Simulation summary

## InGa5Sb6 in P3m1
GGA-PBEsol results
unit cell volume: 354.5 Å³
number of atoms in the cell: 12